Simulation summary

formula; space group; method; remark; result
Li3Nb4O12; P1, #1; r2SCAN shifted to the HSE06 gap; -; "calculated absorption edge offset above E_g 0.09 eV; direct absorption onset at α = 10 μm⁻¹ 5.31 eV; α_direct at λ = 589 nm 0.45 per μm; ideal PCE at 0.5 μm absorber thickness (direct transitions only) 18.6 %"
Mg3BN3; P63/m; DFT-PBEsol; -; "softest optical mode frequency at q = 0 (negative if unstable) 233.3 1/cm; average high-frequency dielectric constant 5.307; long-wavelength index of refraction (isotropic average) 2.304; optical birefringence (extraordinary minus ordinary) -0.284"
silver aluminum disulfide (AgAlS2); R3m, #160; DFT-r2SCAN; "has imaginary modes; without LO-TO splitting"; highest Γ-point phonon frequency 447 1/cm
RbBaPSe4; P21/m; r2SCAN+rVV10; -; "m_e* (DOS) 0.89 m_0; 300 K effective density of conduction-band states N_C 2.1e+19 per cm³; energy offset of the second conduction band from the first 0.45 eV; hole effective mass m_p* 0.90 m_0; valence-band density-of-states effective mass 2.0 m_0; effective valence band density of states (300 K) 7e+19 per cm³"